With DFT (LDA), we obtain for an AlCo₂Ru(110) slab in Fm3̄m, cubic (8.2 Å film) a magnetic moment of 0.83 μB per atom.

With DFT-r2SCAN, we obtain for Ag2BiO4 in I41/a (remark: the magnetic order is undecided) a magnetic moment of 0.06 μB per atom.

Calculations on NbO₅P in Cc, monoclinic with DFT-r2SCAN yield a magnetic moment of 0.00 μB per atom.

Calculations on FeGa₂Se₄ in I4̄2m, tetragonal with DFT-r2SCAN yield a magnetic moment of 0.00 μB per atom.

With HSEsol, we obtain for TlMn2S4 in P2/m (remark: the magnetic order is undecided) a magnetic moment of 1.00 μB per atom.

Calculations on Mn₃O₁₂P₃Sr in Imma, orthorhombic with r2SCAN+U yield a magnetic moment of 0.00 μB per atom.

Calculations on Heusler Co₂GaMn in Fm3̄m, cubic with DFT-r2SCAN yield a magnetic moment of 1.11 μB per atom. When it is measured, the saturation moment per atom is 1.02 μB.

Calculations on NOZr₃ in R3̄, rhombohedral with DFT-r2SCAN yield a magnetic moment of 0.00 μB per atom.

Calculations on Fe₃NiPt₂ in C2/m, monoclinic (at 9 GPa) with HSE12s yield a magnetic moment of 1.90 μB per atom.

Calculations on GdKS₂ in R3̄m, rhombohedral with r2SCAN+rVV10 yield a magnetic moment of 0.00 μB per atom.

With TM, we obtain for S₇SeSn₃V in P3m1, trigonal a magnetic moment of 0.08 μB per atom.

With r2SCAN+rVV10, we obtain for C₁₂H₃₄Gd₂N₂O₂₆P₄ in P1̄, triclinic a magnetic moment of 0.09 μB per atom.

With r2SCAN+rVV10, we obtain for LaY3Se4 in R-3m a magnetic moment of 0.00 μB per atom.

Calculations on Sc12Ni5Bi in Immm with DFT-r2SCAN (remark: the magnetic order is undecided) yield a magnetic moment of 0.09 μB per atom.

With DFT-r2SCAN, we obtain for NiSiV₆ in Pm3̄, cubic a magnetic moment of 0.35 μB per atom.

With r2SCAN+rVV10, we obtain for NbTe₄Zr₄ in I4/m, tetragonal a magnetic moment of 0.00 μB per atom.

Calculations on Al₄LaRhSi₂ in I4mm, tetragonal with DFT-r2SCAN yield a magnetic moment of 0.00 μB per atom.

Calculations on HfPd₁₄V in P4/mmm, tetragonal with DFT-r2SCAN yield a magnetic moment of 0.09 μB per atom.

Calculations on FeGa₆Rh₅ in Immm, orthorhombic with DFT-r2SCAN yield a magnetic moment of 0.00 μB per atom.

With TM, we obtain for S₅SeV₃ in P3m1, trigonal a magnetic moment of 0.29 μB per atom.

Calculations on SeSn₂Te₂ in R3̄m, rhombohedral with r2SCAN+rVV10 yield a magnetic moment of 0.00 μB per atom.

With DFT-r2SCAN, we obtain for HfTi₂Zn₃ in P4/mmm, tetragonal a magnetic moment of 0.00 μB per atom.

Calculations on Sc9Re12Ru8N6 in P312 with DFT-r2SCAN yield a magnetic moment of 0.00 μB per atom.

Calculations on Al₂CoCr in P4/mmm, tetragonal with DFT-r2SCAN yield a magnetic moment of 0.15 μB per atom.